{"compound": "MgSnZn8O10 (magnesium tin zinc oxide)", "space_group": "#81", "method": "DFT (PBE)", "unit cell volume (20 atoms) [Å³]": 262.4}